Simulation summary

half-Heusler LiInGe (space group F-43m), holes by r2SCAN + SOC (remark: The undoped crystal's own electrons and holes change the coefficient by 10 μV/K or more up to 10¹⁸ per cm³ at 300 K, up to 10¹⁹ at 600 K and up to 10²⁰ at 900 K, and the second set's often at heavier doping and lower temperature too. Those values, of which some even have their sign reversed, hang on the gap, and on giving electrons and holes the same relaxation time. r2SCAN can close a real gap) => Seebeck coefficient at 900 K (doping 1e+18 per cm³) -52 μV/K, Seebeck coefficient at 900 K (doping 1e+19 per cm³) 18 μV/K, Seebeck coefficient at 900 K (doping 1e+20 per cm³) 174 μV/K
rhombohedral Sc2Te3 (space group No. 148), valence-band holes by HSE06 + SOC => Seebeck coefficient at 600 K (doping 1e+18 per cm³) 405 μV/K, Seebeck coefficient at 600 K (doping 1e+19 per cm³) 260 μV/K, Seebeck coefficient at 600 K (doping 1e+20 per cm³) 103 μV/K
a-Se57S33Ge10 by r2SCAN+rVV10 (remark: a learned potential made the glass) => mean Born charge (Ge) 2.43 e, mean Born charge (S) -0.56 e, mean Born charge (Se) -0.10 e
rutile HfO2 (space group No. 136), temperature: 300 by r²SCAN => lattice thermal conductivity along c at 300 K by the Boltzmann equation in r2SCAN 34.50 W/(m K); vs measured: HfO2 (phase not stated): thermal conductivity = 1.14 W/(m K) (298 to 698 K)
monoclinic AgCuZn2Au2Si2Te8 (space group No. 3) by r²SCAN => net moment 0.00 μB/atom
orthorhombic LiInSe2 (space group No. 33), nitrogen on the selenium site (NSe), site 4a: 0.08 0.63 0.38 by r2SCAN+rVV10 with HSE06 band edges => emission width at 300 K (electron capture at charge 0) 0.41 eV
monoclinic Rb3Nd2PmS6 (space group No. 12) by HSE (remark: 4f levels left out) => computed band gap 3.13 eV
tetragonal krypton difluoride (101)/rhombohedral alumina (01-12) heterojunction by r2SCAN+rVV10 with HSE06 band edges => valence offset (film less substrate) -0.72 eV, conduction offset (film less substrate) -4.27 eV